Simulation summary

Calculations on ScMg5 (Cmmm, #65) with DFT-r2SCAN (remark: metallic, and in good metals electrons carry most of the heat) yield a B/G of 2.46, a speed of longitudinal sound waves of 5.73 km/s, a transverse speed of sound of 2.94 km/s, an average sound velocity of 3.30 km/s, a θD of 346 K and a theoretical minimum κL of 0.80 W/mK.

Calculations on CrMo2Te2Se4 (Pc, #7) with r2SCAN+rVV10 (remark: metallic, and in good metals electrons carry most of the heat) yield a B/G of 1.83, a speed of longitudinal sound waves of 3.35 km/s, a transverse speed of sound of 1.89 km/s, an average sound velocity of 2.10 km/s, a θD of 222 K and a theoretical minimum κL of 0.50 W/mK.

Calculations on SrLaAsS (R3m, #160) with r2SCAN+rVV10 yield a B/G of 1.56, a speed of longitudinal sound waves of 4.76 km/s, a transverse speed of sound of 2.79 km/s, an average sound velocity of 3.10 km/s, a θD of 301 K and a theoretical minimum κL of 0.61 W/mK.

Calculations on spinel cadmium chromite with r2SCAN+U yield a B/G of 3.11, a speed of longitudinal sound waves of 6.76 km/s, a transverse speed of sound of 3.21 km/s, an average sound velocity of 3.61 km/s, a θD of 476 K and a theoretical minimum κL of 1.4 W/mK.

Calculations on LaCo2Ru (R-3m, #166) with DFT-r2SCAN (remark: metallic, and in good metals electrons carry most of the heat) yield a B/G of 2.72, a speed of longitudinal sound waves of 4.53 km/s, a transverse speed of sound of 2.25 km/s, an average sound velocity of 2.53 km/s, a θD of 282 K and a theoretical minimum κL of 0.71 W/mK.

Calculations on LaAuAl4Si2 (R-3m, #166) with DFT-r2SCAN (remark: metallic, and in good metals electrons carry most of the heat) yield a B/G of 1.73, a speed of longitudinal sound waves of 5.63 km/s, a transverse speed of sound of 3.22 km/s, an average sound velocity of 3.58 km/s, a θD of 390 K and a theoretical minimum κL of 0.90 W/mK.

Calculations on Na3RhH6 (Pnma) with DFT-r2SCAN yield a B/G of 1.64, a speed of longitudinal sound waves of 4.63 km/s, a transverse speed of sound of 2.69 km/s, an average sound velocity of 2.98 km/s, a θD of 393 K and a theoretical minimum κL of 1.1 W/mK.

With DFT-r2SCAN, we obtain for Cu5Si2S7 (Cc, #9) (remark: metallic, and in good metals electrons carry most of the heat) a B/G of 2.50, a speed of longitudinal sound waves of 5.74 km/s, a transverse speed of sound of 2.93 km/s, an average sound velocity of 3.29 km/s, a θD of 377 K and a theoretical minimum κL of 0.96 W/mK.

With DFT-r2SCAN, we obtain for TaIrB3 (Cmcm, #63) (remark: metallic, and in good metals electrons carry most of the heat) a B/G of 2.06, a speed of longitudinal sound waves of 6.19 km/s, a transverse speed of sound of 3.36 km/s, an average sound velocity of 3.75 km/s, a θD of 527 K and a theoretical minimum κL of 1.6 W/mK.

Calculations on Sr7Os4O19 (C2/m, #12) with DFT-r2SCAN yield a B/G of 2.11, a speed of longitudinal sound waves of 5.09 km/s, a transverse speed of sound of 2.74 km/s, an average sound velocity of 3.06 km/s, a θD of 388 K and a theoretical minimum κL of 1.1 W/mK.

With DFT-r2SCAN, we obtain for Ba2LaF6 (Immm, #71) a B/G of 2.40, a speed of longitudinal sound waves of 4.52 km/s, a transverse speed of sound of 2.34 km/s, an average sound velocity of 2.62 km/s, a θD of 293 K and a theoretical minimum κL of 0.73 W/mK.

With DFT-r2SCAN, we obtain for GeSi (C2/m) a B/G of 1.44, a speed of longitudinal sound waves of 6.31 km/s, a transverse speed of sound of 3.79 km/s, an average sound velocity of 4.19 km/s, a θD of 445 K and a theoretical minimum κL of 0.99 W/mK.

With DFT-r2SCAN, we obtain for CaYGaGe (Amm2, #38) (remark: metallic, and in good metals electrons carry most of the heat) a B/G of 1.38, a speed of longitudinal sound waves of 5.13 km/s, a transverse speed of sound of 3.11 km/s, an average sound velocity of 3.44 km/s, a θD of 355 K and a theoretical minimum κL of 0.76 W/mK.

With DFT-r2SCAN, we obtain for ZrTi2Zn3 (P4/mmm, #123) (remark: metallic, and in good metals electrons carry most of the heat) a B/G of 2.10, a speed of longitudinal sound waves of 5.34 km/s, a transverse speed of sound of 2.88 km/s, an average sound velocity of 3.21 km/s, a θD of 378 K and a theoretical minimum κL of 0.96 W/mK.

Calculations on Na2GeTeO6 (P-31c, #163) with DFT-r2SCAN yield a B/G of 1.92, a speed of longitudinal sound waves of 5.80 km/s, a transverse speed of sound of 3.22 km/s, an average sound velocity of 3.59 km/s, a θD of 467 K and a theoretical minimum κL of 1.3 W/mK.

With DFT-r2SCAN, we obtain for Sr2Cu5Zn5 (Pmmm, #47) (remark: metallic, and in good metals electrons carry most of the heat) a B/G of 2.31, a speed of longitudinal sound waves of 4.28 km/s, a transverse speed of sound of 2.24 km/s, an average sound velocity of 2.51 km/s, a θD of 291 K and a theoretical minimum κL of 0.74 W/mK.

With DFT-r2SCAN, we obtain for Ba2Ni2Ga3 (C2/m, #12) (remark: metallic, and in good metals electrons carry most of the heat) a B/G of 2.24, a speed of longitudinal sound waves of 3.84 km/s, a transverse speed of sound of 2.03 km/s, an average sound velocity of 2.27 km/s, a θD of 243 K and a theoretical minimum κL of 0.57 W/mK.

Calculations on Hf2SeS2 (Immm, #71) with DFT-r2SCAN (remark: metallic, and in good metals electrons carry most of the heat) yield a B/G of 1.58, a speed of longitudinal sound waves of 4.47 km/s, a transverse speed of sound of 2.62 km/s, an average sound velocity of 2.90 km/s, a θD of 315 K and a theoretical minimum κL of 0.71 W/mK.

With DFT-r2SCAN, we obtain for Mg2Ni3IrSi4 (P-4m2, #115) (remark: metallic, and in good metals electrons carry most of the heat) a B/G of 2.63, a speed of longitudinal sound waves of 6.02 km/s, a transverse speed of sound of 3.03 km/s, an average sound velocity of 3.39 km/s, a θD of 419 K and a theoretical minimum κL of 1.2 W/mK.

Calculations on Sr2Y2Ge2O (I4/mmm, #139) with DFT-r2SCAN (remark: metallic, and in good metals electrons carry most of the heat) yield a B/G of 1.36, a speed of longitudinal sound waves of 4.98 km/s, a transverse speed of sound of 3.04 km/s, an average sound velocity of 3.35 km/s, a θD of 339 K and a theoretical minimum κL of 0.71 W/mK.

Calculations on samarium niobate (C2/c, #15) with DFT-r2SCAN yield a B/G of 2.45, a speed of longitudinal sound waves of 5.73 km/s, a transverse speed of sound of 2.95 km/s, an average sound velocity of 3.30 km/s, a θD of 418 K and a theoretical minimum κL of 1.2 W/mK.

Calculations on Ti2AuIn (P4/mmm, #123) with DFT-r2SCAN (remark: metallic, and in good metals electrons carry most of the heat) yield a B/G of 2.29, a speed of longitudinal sound waves of 4.61 km/s, a transverse speed of sound of 2.42 km/s, an average sound velocity of 2.71 km/s, a θD of 308 K and a theoretical minimum κL of 0.77 W/mK.

With r2SCAN+U, we obtain for BaFe2F8 (C2, #5) a B/G of 2.10, a speed of longitudinal sound waves of 4.86 km/s, a transverse speed of sound of 2.62 km/s, an average sound velocity of 2.93 km/s, a θD of 362 K and a theoretical minimum κL of 0.97 W/mK.

With DFT-r2SCAN, we obtain for Ti3Mn3Ge2Si (P-62m, #189) (remark: metallic, and in good metals electrons carry most of the heat) a B/G of 1.43, a speed of longitudinal sound waves of 6.21 km/s, a transverse speed of sound of 3.73 km/s, an average sound velocity of 4.13 km/s, a θD of 500 K and a theoretical minimum κL of 1.3 W/mK.